DFT results

At the r2SCAN meta-GGA level, BaMn₃As₃ (P6₃/m) shows a size of the Mn NMR quadrupolar coupling CQ of 16.1 MHz, a highest Mn NQR frequency of 4.76 MHz, a main component Vzz of the EFG tensor at As of -3.22 ×10²¹ V/m², an electric field gradient asymmetry η at the arsenic nucleus of 0.85, a size of the As NMR quadrupolar coupling CQ of 24.2 MHz and a highest As NQR frequency of 13.5 MHz.